With PET-OMAD-S (machine-learned potential), we obtain for Sc3In2AlN6 in P-3m1 a conventional cell volume (Z = 1) of 133.8 Å³ and a volume per atom of 11.15 Å³.

Calculations on V₇O₃ in #12 with DFT (r2SCAN) yield a conventional cell volume (20 atoms) of 221.0 Å³.

With PET-MAD-S 1.6 (machine-learned potential), we obtain for ordered Hf₀.₇₅Zr₀.₂₅O₂ in #121 a conventional cell volume (24 atoms) of 267.9 Å³.

With DFT-PBEsol, we obtain for ZrIrBe in Pnma a conventional cell volume of 173.9 Å³, a number of atoms in the cell of 12 and a volume per atom of 14.49 Å³.

With MACE-MPA-0+D3(BJ) (machine-learned potential), we obtain for 2H-barium manganite in #194 (remark: not the ground state) a conventional cell volume (Z = 2) of 141.3 Å³ and a volume per atom of 14.13 Å³.

With DFT (r2SCAN), we obtain for HfPdAgAl in P42/mmc a conventional cell volume (8 atoms) of 135.3 Å³.

Calculations on Pt2CuSi in Fmmm with DFT-PBEsol yield a conventional cell volume of 430.5 Å³ and a number of formula units Z of 8.

With DFT (r2SCAN), we obtain for BaZn₂ in #74 a conventional cell volume of 309.1 Å³, a number of atoms in the cell of 12 and a volume per atom of 25.76 Å³.

With DFT-PBEsol, we obtain for cubic perovskite PZO a conventional cell volume of 70.92 Å³ and a number of formula units Z of 1.

With PBE+D3(BJ), we obtain for Li₂InSb in #123 (remark: doubtful: the k-mesh, or the interpolation on it, may be too coarse) a conventional cell volume of 78.74 Å³, a number of formula units Z of 1 and a volume per atom of 19.68 Å³.

With r²SCAN+rVV10, we obtain for Sc₃Co in #194 a conventional cell volume (8 atoms) of 151.7 Å³.

With hybrid DFT (HSE06), we obtain for Cu₂CdGeTe₃Se in #8 a conventional cell volume (Z = 2) of 439.2 Å³ and a volume per atom of 27.45 Å³.

With r²SCAN+U, we obtain for Ba₃Fe₂O₇ in #68 a conventional cell volume of 677.3 Å³, a number of atoms in the cell of 48 and a volume per atom of 14.11 Å³.

With DFT-PBEsol, we obtain for wurtzite SiGe in P63mc a conventional cell volume of 84.90 Å³ and a number of formula units Z of 2.

With r²SCAN+D4, we obtain for SCl₅F in #215 a conventional cell volume of 807.5 Å³ and a number of atoms in the cell of 28.

Calculations on TmMn₆InSn₅ in #187 with DFT (r2SCAN) yield a conventional cell volume (13 atoms) of 251.3 Å³ and a volume per atom of 19.33 Å³.

Calculations on dimagnesium carbide in #225 with HISS yield a conventional cell volume (Z = 4) of 156.6 Å³.

With DFT (r2SCAN), we obtain for TaV₄N₅ in #187 a conventional cell volume (Z = 1) of 90.00 Å³ and a volume per atom of 9.000 Å³.

With DFT (r2SCAN), we obtain for In₂RuVO₈ in #13 a conventional cell volume (24 atoms) of 271.4 Å³.

Calculations on BaLa2SnO6 in R3 with DFT-PBEsol yield a conventional cell volume (hexagonal axes, 30 atoms) of 498.4 Å³.

Calculations on tantala in #25 with SevenNet-0 (machine-learned potential) (remark: doubtful) yield a conventional cell volume (14 atoms) of 178.6 Å³.

Calculations on C14H12ClCuN2O4 in C2/c with r²SCAN+rVV10 yield a conventional cell volume of 1323 Å³ and a number of atoms in the cell of 136.

With DFT-PBEsol, we obtain for Mg2PtAg in Fm-3m a conventional cell volume (Z = 4) of 262.0 Å³ and a volume per atom of 16.38 Å³.

With r²SCAN+U, we obtain for 6H delafossite AgCoO2 in P63/mmc a conventional cell volume of 261.6 Å³ and a number of atoms in the cell of 24.

With DFT-PBEsol, we obtain for ZnCdCu4Si2Se8 in Pm a conventional cell volume of 342.3 Å³ and a number of formula units Z of 1.

Calculations on Rh2O3(II)-type chromium(III) oxide with r²SCAN+U yield a conventional cell volume of 188.4 Å³, a number of formula units Z of 4 and a volume per atom of 9.420 Å³.

With DFT (r2SCAN), we obtain for Cu2ScO4 in C2/c a conventional cell volume (Z = 4) of 276.4 Å³ and a volume per atom of 9.870 Å³.

With DFT (r2SCAN), we obtain for Cu2CdSiS4 in Pmn21 a conventional cell volume (Z = 2) of 305.8 Å³ and a volume per atom of 19.11 Å³.

With r²SCAN+rVV10, we obtain for C₁₆H₈S₃ in #31 a conventional cell volume (Z = 2) of 592.4 Å³.

With PBEsol+D3(BJ), we obtain for CaCuGa3 in F222 a conventional cell volume of 342.4 Å³, a number of atoms in the cell of 20 and a volume per atom of 17.12 Å³.

Calculations on calcite LuBO3 in R-3c with r²SCANh yield a conventional cell volume (hexagonal axes) of 337.2 Å³ and a number of formula units Z of 6.

With PET-MAD-S 1.6 (machine-learned potential), we obtain for Rb₂Sc₂Bi₂S in #139 a conventional cell volume of 468.2 Å³, a number of atoms in the cell of 14 and a volume per atom of 33.44 Å³.